Calculated properties

r2SCAN+rVV10 gives CsNp2Se6 (C2/m) a unit cell volume (18 atoms) of 555.5 Å³ and a volume per atom of 30.86 Å³.
PBEsol gives Cd3Hg2STe4 (R3m) a unit cell volume (hexagonal axes, 30 atoms) of 969.7 Å³ and a volume per atom of 32.32 Å³.